Calculated properties

δ-WN (P6̄m2, hexagonal), +6.75% shear strain between [0001] and [1-100]
functional: r²SCAN
density of states within about 0.2 eV of the Fermi level: 0.523 states/eV per atom
mean Fermi velocity: 6.636 10⁵ m/s
energy relative to the unstrained cell: 16.44 meV/atom
shear stress: 7.491 GPa

1T-TiSe₂ (P3̄m1, trigonal), -2.4% uniaxial strain along [1-100]
functional: HSE12s
density of states within about 0.2 eV of the Fermi level: 0.116 states/eV per atom

La4IrRh3Au2 (Cm), +2.25% uniaxial strain along [100]
functional: vdW-DF-cx
density of states within about 0.2 eV of the Fermi level: 0.680 states/eV per atom

SnPt₂Se₆ (P3̄m1, trigonal), at 8 GPa
functional: r²SCAN+D3(BJ)
density of states within about 0.2 eV of the Fermi level: 0.169 states/eV per atom

Y₄Ga₂N (I4/mmm, tetragonal)
functional: vdW-DF2
density of states within about 0.2 eV of the Fermi level: 0.553 states/eV per atom

ordered ScTe₀.₅Se₀.₅ (P6̄m2, hexagonal), +3% uniaxial strain along [0001]
functional: rSCAN
density of states within about 0.2 eV of the Fermi level: 0.710 states/eV per atom
mean Fermi velocity: 3.052 10⁵ m/s
energy relative to the unstrained cell: 5.497 meV/atom
uniaxial stress, positive in tension: 2.474 GPa

Ru₃Pt₂Ag (Cm, monoclinic), (010) facet, 4.1 Å film
functional: HSE06
density of states within about 0.2 eV of the Fermi level: 0.732 states/eV per atom

YbPb (P4/mmm, tetragonal), (110) facet, 12.5 Å film
functional: HISS
remark: doubtful
density of states within about 0.2 eV of the Fermi level: 0.386 states/eV per atom

Al₃Se₄ (R3̄m, rhombohedral), on the lattice of In3Se4
functional: r²SCAN-L
density of states within about 0.2 eV of the Fermi level: 0.194 states/eV per atom

Sr₂RhCoSi₂ (P4̄m2, tetragonal), +2.4% biaxial strain in the (001) plane
functional: LDA
density of states within about 0.2 eV of the Fermi level: 0.655 states/eV per atom

MoPd₂ (Immm, orthorhombic)
functional: r²SCAN+SOC
density of states within about 0.2 eV of the Fermi level: 0.650 states/eV per atom
mean Fermi velocity: 4.745 10⁵ m/s

AuAl (P6/mmm, hexagonal)
functional: HSE06
density of states within about 0.2 eV of the Fermi level: 0.305 states/eV per atom